Calculated properties

| Crystal | System | Theory | First inflection of the B K edge with a whole hole [eV] | First peak of the B K edge with a whole hole [eV] | Cross-section at the first peak of the B K edge with a whole hole [Mb] | Tallest peak of the B K edge with a whole hole [eV] |
|---|---|---|---|---|---|---|
| orthorhombic NaBF<sub>4</sub> | element: B, hole: whole | r²SCAN, with a whole hole | 199.0 | 199.4 | 34.562 | 199.4 |